DFT results

rigid-ion Morse (force field) predicts that orthorhombic TiGe3O8 (Immm) has a unit cell volume (Z = 2) of 231.9 Å³.
r²SCAN predicts that trigonal Cs3SmSb2O6 (P-3m1) has a unit cell volume of 273.5 Å³ and a number of atoms in the cell of 12.
r²SCAN gives TaRuIrZn (F-43m) a unit cell volume of 233.9 Å³ and a number of formula units Z of 4.
r²SCAN predicts that cubic intermetallic TiFeNi6 (Fm-3m) has a unit cell volume (Z = 4) of 357.1 Å³.
HSE predicts that tetragonal BeZnGe2As4 (I-4) has a unit cell volume (16 atoms) of 339.3 Å³.
r²SCAN predicts that trigonal Ca3ZrTi2(BO3)6 (P-3) has a unit cell volume of 322.2 Å³, a number of atoms in the cell of 30 and a volume per atom of 10.74 Å³.
HSE06+D3 predicts that monoclinic chlorine (Cl) (C2/m) has a unit cell volume of 261.2 Å³ and a number of atoms in the cell of 8.
LDA predicts that Zr5W (C2/m) has a unit cell volume (12 atoms) of 243.8 Å³.